Computed values

According to r²SCAN, ClF$_{4}$Rb (space group P4/m) has a net moment of 0.00 μB/atom.
According to GGA-PBE, BaBeAs2 (space group P21/m) has a net moment of 0.00 μB/atom.
According to r²SCAN, Cu$_{2}$GeS$_{3}$ (space group Cmc2$_{1}$) has a net moment of 0.00 μB/atom.
According to HSE, PbFCl-type OSZr has a net moment of 0.00 μB/atom.
According to r2SCAN+rVV10, BaBi$_{2}$Li$_{4}$Te (space group P4/mmm) has a net moment of 0.00 μB/atom.
At the r²SCAN level, anti-NiAs-type BRh shows a net moment of 0.00 μB/atom.
At the r²SCAN level, LaNiO$_{4}$Sr (space group Cmmm) shows a net moment of 0.00 μB/atom.
At the GGA-PBE level, B$_{2}$C$_{2}$LaNi$_{2}$ (space group I4/mmm) shows a net moment of 0.00 μB/atom.
At the r²SCAN level, CuNi$_{4}$Si$_{2}$Zn (space group P4/mmm) shows a net moment of 0.00 μB/atom.
According to r2SCAN+U, LiMgO$_{6}$OsTi (space group R3) has a net moment of 0.00 μB/atom.
At the r²SCAN level, Au$_{4}$N$_{4}$Ti$_{5}$ (space group P$\bar{3}$m1) (remark: the magnetic order is undecided) shows a net moment of 0.05 μB/atom.
According to r²SCAN, BeF$_{2}$ (space group I4$_{1}$32) has a net moment of 0.00 μB/atom.
At the WC level, Heusler AlHfNi$_{2}$ (with the lattice vectors of HfNi$_{2}$Ga) shows a net moment of 0.00 μB/atom.
At the r²SCAN level, BLiO$_{3}$Pb (space group P3) shows a net moment of 0.00 μB/atom.
According to r²SCAN, Be$_{4}$C$_{3}$V (space group P6$_{3}$/mmc) (remark: the magnetic order is undecided) has a net moment of 0.10 μB/atom.
At the r²SCAN level, BaSrBiScO6 (space group F-43m) shows a net moment of 0.00 μB/atom.
According to GGA-PBEsol, MgSc$_{2}$ (space group I4/mmm) has a net moment of 0.31 μB/atom.
At the r²SCAN level, GdNiPb (space group Pnma) shows a net moment of 0.00 μB/atom.
At the r2SCAN+rVV10 level, LiScBr4 (space group P2/c) shows a net moment of 0.00 μB/atom.
According to r2SCAN+rVV10, Br$_{2}$F$_{2}$Ta (space group Cmce) has a net moment of 0.00 μB/atom.
According to r²SCAN, F$_{3}$MgTl (space group Pm$\bar{3}$m) has a net moment of 0.00 μB/atom.
According to r2SCAN+rVV10, CsHgAlTe3 (space group C2/m) has a net moment of 0.00 μB/atom.
According to GGA-PBEsol, Sn$_{2}$SrZn$_{2}$ (space group I4/mmm) has a net moment of 0.00 μB/atom.
According to r²SCAN, Na9Ba4O (space group R3) has a net moment of 0.00 μB/atom.
At the r2SCAN+rVV10 level, Cl$_{4}$S$_{2}$ScY$_{3}$ (space group P3m1) shows a net moment of 0.00 μB/atom.
At the r2SCAN+rVV10 level, TiMnNiSb (space group P4/nmm) (remark: the magnetic order is undecided) shows a net moment of 0.54 μB/atom.
At the GGA-PBE level, CuKNa$_{2}$O$_{2}$ (space group I4mm) shows a net moment of 0.00 μB/atom.
According to r2SCAN+rVV10, Bi$_{2}$O$_{5}$Th (space group R$\bar{3}$m) has a net moment of 0.00 μB/atom.
According to r²SCAN, Pt2Be (space group I4/mmm) has a net moment of 0.00 μB/atom.
According to r2SCAN+rVV10, CsPb$_{3}$Sn$_{2}$ (space group P$\bar{3}$m1) has a net moment of 0.00 μB/atom.
At the r²SCAN level, Ca2Co2RuGe5 (space group Ibam) shows a net moment of 0.00 μB/atom.
According to r2SCAN+rVV10, NaTlI2 (space group I4/mcm) has a net moment of 0.00 μB/atom.